{"formula": "orthorhombic SbO2", "sg": "Pnna", "xc": "DFT (r2SCAN)", "unit cell volume (24 atoms) [Å³]": 316.1}
{"formula": "trigonal Hg2MgO3", "sg": "P3m1", "xc": "vdW-DF", "unit cell volume [Å³]": 100.8, "number of formula units Z": 1, "volume per atom [Å³]": 16.80}
{"formula": "monoclinic AlPt6Co3Nb20", "sg": "Pm", "xc": "DFT (r2SCAN)", "unit cell volume (Z = 1) [Å³]": 496.2}
{"formula": "orthorhombic Cr2VTiN4", "sg": "Pmmm", "xc": "DFT (r2SCAN)", "unit cell volume [Å³]": 73.71, "number of atoms in the cell": 8}
{"formula": "monoclinic Cu8Ca7LiO16", "sg": "Cm", "xc": "hybrid DFT (HSE06)", "unit cell volume [Å³]": 748.8, "number of atoms in the cell": 64}
{"formula": "trigonal Ba3Se2Te", "sg": "P-3m1", "xc": "PET-OMAD-S (machine-learned potential)", "unit cell volume [Å³]": 224.2, "number of formula units Z": 1, "volume per atom [Å³]": 37.36}
{"formula": "LiHfPd2", "sg": "Fm-3m", "xc": "DFT (LDA)", "unit cell volume (16 atoms) [Å³]": 243.0}
{"formula": "monoclinic Pb5Se4Te", "sg": "C2/m", "xc": "GFN1-xTB (tight binding)", "unit cell volume (20 atoms) [Å³]": 534.2, "volume per atom [Å³]": 26.71}
{"formula": "zinc-blende HgSe", "sg": "F-43m", "xc": "optB88-vdW", "unit cell volume (8 atoms) [Å³]": 235.6}
{"formula": "cubic NiMnLiGe", "sg": "F-43m", "xc": "DFT (r2SCAN)", "unit cell volume (16 atoms) [Å³]": 201.1}
{"formula": "trigonal Au2Li4Te3", "sg": "P-3m1", "xc": "r2SCAN+D4", "unit cell volume [Å³]": 203.9, "number of atoms in the cell": 9}
{"formula": "Y2Be2GeO7", "sg": "P-421m", "xc": "DFT (r2SCAN)", "unit cell volume [Å³]": 261.6, "number of atoms in the cell": 24, "volume per atom [Å³]": 10.90}
{"formula": "tetragonal SnGe25Si14", "sg": "P-4", "xc": "DFT (r2SCAN)", "unit cell volume (40 atoms) [Å³]": 879.6, "volume per atom [Å³]": 21.99}
{"formula": "antifluorite Mg2Ge", "sg": "Fm-3m", "xc": "DFT (PBEsol)", "unit cell volume [Å³]": 257.1, "number of formula units Z": 4}
{"formula": "cubic PtCa2Li", "sg": "Fm-3m", "xc": "DFT (PBE)", "unit cell volume (16 atoms) [Å³]": 371.4, "volume per atom [Å³]": 23.21}
{"formula": "tetragonal Ga2PdSc3", "sg": "P4/mmm", "xc": "DFT (PBEsol)", "unit cell volume (6 atoms) [Å³]": 107.5}
{"formula": "orthorhombic Ni8Ge3Si", "sg": "Imm2", "xc": "DFT (r2SCAN)", "unit cell volume [Å³]": 271.7, "number of formula units Z": 2, "volume per atom [Å³]": 11.32}
{"formula": "wurtzite AlAs", "xc": "SevenNet-0+D3(BJ) (machine-learned potential)", "unit cell volume [Å³]": 91.29, "number of formula units Z": 2, "volume per atom [Å³]": 22.82}
{"formula": "orthorhombic SnZn3Pt3Sb", "sg": "Pmm2", "xc": "DFT (PBE)", "unit cell volume (Z = 1) [Å³]": 139.5}
{"formula": "demicheleite-(Cl) (BiSCl)", "xc": "vdW-DF3-opt2", "unit cell volume (12 atoms) [Å³]": 306.4, "volume per atom [Å³]": 25.53}
{"formula": "orthorhombic InSc5Y2N8", "sg": "C222", "xc": "PET-OMat-S (machine-learned potential)", "unit cell volume [Å³]": 401.9, "number of atoms in the cell": 32, "volume per atom [Å³]": 12.56}
{"formula": "tetragonal AgSH", "sg": "P4_1", "xc": "DFT (r2SCAN)", "unit cell volume (12 atoms) [Å³]": 227.5, "volume per atom [Å³]": 18.96}
{"formula": "tetragonal AlScN2", "sg": "P4/mmm", "xc": "DFT (r2SCAN)", "unit cell volume [Å³]": 40.22, "number of formula units Z": 1}
{"formula": "Rb3CuBr5", "sg": "Ibam", "xc": "r2SCAN+rVV10", "unit cell volume (36 atoms) [Å³]": 1212}
{"formula": "orthorhombic Zr4TiN5", "sg": "Immm", "xc": "DFT (PBEsol)", "unit cell volume (20 atoms) [Å³]": 227.2, "volume per atom [Å³]": 11.36}
{"formula": "orthorhombic CaRbBr3", "sg": "Pnma", "xc": "DFT (r2SCAN)", "unit cell volume [Å³]": 702.8, "number of atoms in the cell": 20, "volume per atom [Å³]": 35.14}
{"formula": "cubic Ca3AsN", "xc": "DFT (PBEsol)", "unit cell volume (5 atoms) [Å³]": 104.0, "volume per atom [Å³]": 20.81}
{"formula": "trigonal NaRbGeF6", "sg": "P3m1", "xc": "vdW-DF", "unit cell volume [Å³]": 147.5, "number of atoms in the cell": 9}
{"formula": "orthorhombic TaCsSe3", "sg": "Pnma", "xc": "r2SCAN+rVV10", "unit cell volume (20 atoms) [Å³]": 592.6}
{"formula": "cubic Li5SbO", "sg": "F-43m", "xc": "DFT (PBEsol)", "unit cell volume (Z = 4) [Å³]": 456.8}
{"formula": "LaHf2Ir2", "sg": "I4/mmm", "xc": "DFT (r2SCAN)", "unit cell volume (10 atoms) [Å³]": 224.1, "volume per atom [Å³]": 22.41}
{"formula": "V4MnOs5", "sg": "Amm2", "xc": "DFT (r2SCAN)", "unit cell volume [Å³]": 268.5, "number of formula units Z": 2, "volume per atom [Å³]": 13.42}